[DFT-r2SCAN] BaSrMg2Ge2 (space group P4mm): cell volume V = 165.4 Å³, number of atoms in the cell = 6
[MS2] Cu3SbSe4 (space group I-42m): unit cell volume = 358.4 Å³, number of atoms in the cell = 16
[r²SCAN+U] Cs2Ni2O12W3 (space group C2/m): unit cell volume = 1186 Å³, number of formula units Z = 4, volume per atom = 15.60 Å³
[DFT-r2SCAN] PuRu2Si2 (space group Fmmm) (remark: not the ground state): volume of the unit cell = 335.8 Å³, number of atoms in the cell = 20
[DFT-PBE] AgLa (space group Pm-3m): unit cell volume = 56.30 Å³, number of formula units Z = 1
[DFT-PBEsol] La2Mn2O3S2 (space group I4/mmm) (remark: not the ground state): unit cell volume = 281.2 Å³, number of formula units Z = 2
[DFT-r2SCAN] Al4AuGe2Sc (space group R-3m): volume of the unit cell (hexagonal axes, 24 atoms) = 452.6 Å³
[r²SCAN+rVV10] Cl6CuRhTl2 (space group I4/m): unit cell volume = 445.8 Å³, number of formula units Z = 2